Within DFT (PBE), ZnSiAs2 (space group R3m, rhombohedral) is found to have a unit cell volume (hexagonal axes, Z = 3) of 270.5 Å³.

Within r²SCANh, hexagonal YAlO3 (space group P63/mmc) is found to have a conventional cell volume (Z = 2) of 116.8 Å³.

NbRhIrIn (space group I-4m2, tetragonal) was studied in r2SCAN meta-GGA, where its cell volume (Z = 2) equals 129.2 Å³ and its volume per atom equals 16.15 Å³.

YHfO2N (space group R3m) was studied in r²SCAN+rVV10, where its volume of the conventional unit cell (hexagonal axes) equals 206.8 Å³ and its number of atoms in the cell equals 15.

Pb4TeSe3 (space group Pm-3m) was studied in GFN1-xTB (tight binding), where its unit-cell volume equals 217.5 Å³, its number of formula units Z equals 1 and its volume per atom equals 27.19 Å³.

Within DFT (PBEsol), La3RuTe (space group C2/m, monoclinic) is found to have a unit cell volume (20 atoms) of 571.9 Å³ and a volume per atom of 28.59 Å³.

C12H24B2F8GdNa5O21 (space group R32, rhombohedral) was studied in r²SCAN+rVV10, where its volume of the unit cell (hexagonal axes, 219 atoms) equals 2126 Å³.

Within DFT (PBE), CsCeCuS3 (space group Cmcm, orthorhombic) is found to have a cell volume of 661.7 Å³ and a number of formula units Z of 4.

Within optB86b-vdW, TlBSe2S (space group Cc, monoclinic) is found to have a unit cell volume of 458.2 Å³ and a number of atoms in the cell of 20.

Within PBE+D3(BJ), AsVSe4 (space group P-6m2) is found to have a cell volume V of 125.2 Å³ and a number of formula units Z of 1.

Within SevenNet-0 (machine-learned potential), Li2TaNbO6 (space group R-3, rhombohedral) is found to have a conventional cell volume (hexagonal axes, 30 atoms) of 330.0 Å³ and a volume per atom of 11.00 Å³.

Within GFN1-xTB (tight binding), Al2AsP (space group P-4m2, tetragonal) is found to have a unit cell volume of 85.79 Å³ and a number of formula units Z of 1.